Ir3 Mo4 Ni3 [P3m1]
functional: LDA
total magnetic moment: 0.24 μB per formula unit